Calculated properties

- MgTa [P4/nmm]: r2SCAN ΔHf 0.0 eV atom⁻¹
- Pd6AgHg5 [P2/m]: r2SCAN+rVV10 ΔHf -0.3 eV atom⁻¹